Formula  Symmetry  Functional  Result
Y2NiSi3  No. 191  DFT (r2SCAN)  unscreened plasma energy of free electrons 3.36 eV; least unscreened plasma energy over polarisations 3.16 eV; lowest plasmon 15.88 eV; sunlight absorbed by an opaque piece 51 %; daylight through a 10 nm film 28 %; width of hyperbolic range 0.00 eV
VIrGe  No. 187  DFT (r2SCAN)  unscreened plasma energy of free electrons 4.16 eV; least unscreened plasma energy over polarisations 3.01 eV; lowest plasmon 20.65 eV; sunlight absorbed by an opaque piece 45 %; daylight through a 10 nm film 19 %; width of hyperbolic range 0.00 eV
Co2ZrIn  No. 225  DFT (r2SCAN)  unscreened plasma energy of free electrons 3.73 eV; lowest plasmon 14.48 eV; sunlight absorbed by an opaque piece 50 %; daylight through a 10 nm film 22 %; mean interband ε2 from 800 to 2500 nm 17
Sc3Pd2Al7  R-3m  DFT (r2SCAN)  unscreened plasma energy of free electrons 4.14 eV; least unscreened plasma energy over polarisations 3.03 eV; lowest plasmon 15.44 eV; sunlight absorbed by an opaque piece 43 %; daylight through a 10 nm film 23 %; width of hyperbolic range 0.00 eV
SrAgGa  P-6m2  DFT (r2SCAN)  unscreened plasma energy of free electrons 5.51 eV; least unscreened plasma energy over polarisations 5.31 eV; plasmonic quality −ε1/ε2 at 633 nm 1.5; sunlight absorbed by an opaque piece 30 %; daylight through a 10 nm film 51 %
Y2Ag2Au  No. 139  DFT (r2SCAN)  unscreened plasma energy of free electrons 4.61 eV; least unscreened plasma energy over polarisations 4.27 eV; lowest plasmon 10.54 eV; plasmonic quality −ε1/ε2 at 633 nm 0.17; sunlight absorbed by an opaque piece 45 %; daylight through a 10 nm film 36 %
La2Ir3PdSb4  No. 115  DFT (r2SCAN)  unscreened plasma energy of free electrons 3.65 eV; least unscreened plasma energy over polarisations 2.51 eV; lowest plasmon 15.63 eV; sunlight absorbed by an opaque piece 49 %; daylight through a 10 nm film 37 %; width of hyperbolic range 0.00 eV
Pt3B  No. 182  DFT (r2SCAN)  unscreened plasma energy of free electrons 5.46 eV; least unscreened plasma energy over polarisations 5.03 eV; lowest plasmon 22.02 eV; plasmonic quality −ε1/ε2 at 633 nm 0.30; sunlight absorbed by an opaque piece 36 %; daylight through a 10 nm film 26 %
NbC  No. 194  DFT (r2SCAN)  unscreened plasma energy of free electrons 3.91 eV; least unscreened plasma energy over polarisations 3.66 eV; lowest plasmon 23.88 eV; plasmonic quality −ε1/ε2 at 633 nm 0.15; sunlight absorbed by an opaque piece 41 %; daylight through a 10 nm film 31 %
Sr2Ir4SnAs3  No. 115  DFT (r2SCAN)  unscreened plasma energy of free electrons 3.58 eV; least unscreened plasma energy over polarisations 2.74 eV; lowest plasmon 17.01 eV; plasmonic quality −ε1/ε2 at 633 nm 0.24; sunlight absorbed by an opaque piece 46 %; daylight through a 10 nm film 36 %
Pd5Au7  No. 12  DFT (r2SCAN)  unscreened plasma energy of free electrons 5.65 eV; least unscreened plasma energy over polarisations 4.99 eV; lowest plasmon 22.57 eV; plasmonic quality −ε1/ε2 at 633 nm 0.45; sunlight absorbed by an opaque piece 35 %; daylight through a 10 nm film 27 %
TiNb2Sb  No. 40  DFT (r2SCAN)  unscreened plasma energy of free electrons 3.07 eV; lowest plasmon 19.59 eV; sunlight absorbed by an opaque piece 41 %; daylight through a 10 nm film 18 %; width of hyperbolic range 0.00 eV; mean interband ε2 from 800 to 2500 nm 41
BaMg3Al2  C2/m  DFT (r2SCAN)  unscreened plasma energy of free electrons 3.40 eV; least unscreened plasma energy over polarisations 2.48 eV; lowest plasmon 10.57 eV; plasmonic quality −ε1/ε2 at 633 nm 0.15; sunlight absorbed by an opaque piece 38 %; daylight through a 10 nm film 20 %
MgPd12Bi3  No. 123  DFT (r2SCAN)  unscreened plasma energy of free electrons 2.36 eV; least unscreened plasma energy over polarisations 1.71 eV; plasmonic quality −ε1/ε2 at 633 nm 0.08; sunlight absorbed by an opaque piece 37 %; daylight through a 10 nm film 13 %; width of hyperbolic range 0.00 eV
Ag4Te3Se2  No. 12  r2SCAN+rVV10  unscreened plasma energy of free electrons 2.39 eV; least unscreened plasma energy over polarisations 1.25 eV; lowest plasmon 13.48 eV; sunlight absorbed by an opaque piece 57 %; width of hyperbolic range 0.00 eV
LaRu2Ga2  I4/mmm  DFT (r2SCAN)  unscreened plasma energy of free electrons 3.62 eV; least unscreened plasma energy over polarisations 2.89 eV; lowest plasmon 14.16 eV; plasmonic quality −ε1/ε2 at 633 nm 0.08; sunlight absorbed by an opaque piece 38 %; daylight through a 10 nm film 17 %
Ti3SnN2  No. 194  DFT (r2SCAN)  unscreened plasma energy of free electrons 3.73 eV; least unscreened plasma energy over polarisations 3.64 eV; lowest plasmon 15.05 eV; plasmonic quality −ε1/ε2 at 633 nm 0.37; sunlight absorbed by an opaque piece 36 %; daylight through a 10 nm film 24 %
Hf2NbTe2  No. 139  r2SCAN+rVV10  unscreened plasma energy of free electrons 3.59 eV; least unscreened plasma energy over polarisations 1.99 eV; lowest plasmon 18.72 eV; sunlight absorbed by an opaque piece 56 %; daylight through a 10 nm film 34 %; width of hyperbolic range 0.00 eV
FeRhPt  No. 63  DFT (r2SCAN)  unscreened plasma energy of free electrons 4.72 eV; least unscreened plasma energy over polarisations 3.75 eV; plasmonic quality −ε1/ε2 at 633 nm 0.30; sunlight absorbed by an opaque piece 32 %; daylight through a 10 nm film 12 %; width of hyperbolic range 0.00 eV
Sr3Au9In2  No. 71  DFT (r2SCAN)  unscreened plasma energy of free electrons 4.30 eV; least unscreened plasma energy over polarisations 3.68 eV; plasmonic quality −ε1/ε2 at 633 nm 0.90; sunlight absorbed by an opaque piece 31 %; daylight through a 10 nm film 33 %; width of hyperbolic range 0.00 eV
Ca2Cu2Ga  Immm  DFT (r2SCAN)  unscreened plasma energy of free electrons 4.46 eV; least unscreened plasma energy over polarisations 2.70 eV; lowest plasmon 3.23 eV; width of clear window above plasmon 0.00 eV; plasmonic quality −ε1/ε2 at 633 nm 1.0; sunlight absorbed by an opaque piece 32 %
ordered NiTe0.5Se0.5  No. 38  DFT (r2SCAN)  unscreened plasma energy of free electrons 4.02 eV; least unscreened plasma energy over polarisations 2.63 eV; lowest plasmon 18.99 eV; plasmonic quality −ε1/ε2 at 633 nm 0.39; sunlight absorbed by an opaque piece 41 %; daylight through a 10 nm film 35 %
Mg2Au4ZnIn  No. 166  DFT (r2SCAN)  unscreened plasma energy of free electrons 8.12 eV; least unscreened plasma energy over polarisations 7.96 eV; plasmonic quality −ε1/ε2 at 633 nm 0.98; sunlight absorbed by an opaque piece 18 %; daylight through a 10 nm film 17 %; width of hyperbolic range 0.00 eV
Au2AgGe  No. 225  DFT (r2SCAN)  unscreened plasma energy of free electrons 6.02 eV; lowest plasmon 11.57 eV; plasmonic quality −ε1/ε2 at 633 nm 0.05; sunlight absorbed by an opaque piece 36 %; daylight through a 10 nm film 12 %; mean interband ε2 from 800 to 2500 nm 19